Q: What does r²SCAN+rVV10 give for MgTi3Se6 (space group P21/m)?
A: The volume of the conventional unit cell is 425.8 Å³ and the number of formula units Z is 2.

Task: estimate the r²SCAN result for Hg2Zn3Se4Te (space group Cm, #8).
Answer: volume of the conventional unit cell (20 atoms) 531.7 Å³

Q: What does PBEsol give for RbSnI3 (space group Pm-3m)?
A: The volume of the conventional unit cell is 232.3 Å³, the number of atoms in the cell is 5 and the volume per atom is 46.47 Å³.

Task: estimate the r²SCAN+rVV10 result for HgBe3Te4 (space group P-43m).
Answer: volume of the conventional unit cell (Z = 1) 202.2 Å³

Q: What does PBEsol give for orthorhombic perovskite BTO?
A: The volume of the conventional unit cell is 128.5 Å³, the number of atoms in the cell is 10 and the volume per atom is 12.85 Å³.

Task: estimate the HSE06 result for Ga4Al2AsSb5 (space group C2, #5).
Answer: volume of the conventional unit cell 670.9 Å³ and number of formula units Z 2

Task: estimate the HSE06 result for Y2Cu2Ga (space group Cmmm).
Answer: volume of the conventional unit cell 202.6 Å³ and number of atoms in the cell 10

Q: What does PET-OMat (a learned potential that was trained on PBE), at its own relaxed structure and not DFT's give for hexagonal tantalum diboride?
A: The volume of the conventional unit cell is 27.66 Å³ and the number of atoms in the cell is 3.